Computed values

Ag2GaAlSe4 [I-4] by DFT (r2SCAN) -> rms displacement along one axis (Al, 0 K) 5.3 pm, rms displacement along one axis (Al, 300 K) 11.2 pm, rms displacement along one axis (Ga, 0 K) 4.5 pm, rms displacement along one axis (Ga, 300 K) 11.5 pm, rms displacement along one axis (Se, 0 K) 4.6 pm, rms displacement along one axis (Se, 300 K) 12.6 pm
theta-Al2O3 by DFT (r2SCAN) -> rms displacement along one axis (O, 0 K) 4.9 pm, rms displacement along one axis (O, 300 K) 6.3 pm, rms displacement along one axis (Al, 0 K) 4.2 pm, rms displacement along one axis (Al, 300 K) 5.7 pm
IrSb2 [P2_1/c, no. 14] by DFT (r2SCAN) -> rms displacement along one axis (Sb, 0 K) 3.2 pm, rms displacement along one axis (Sb, 300 K) 6.4 pm, rms displacement along one axis (Ir, 0 K) 2.7 pm, rms displacement along one axis (Ir, 300 K) 5.7 pm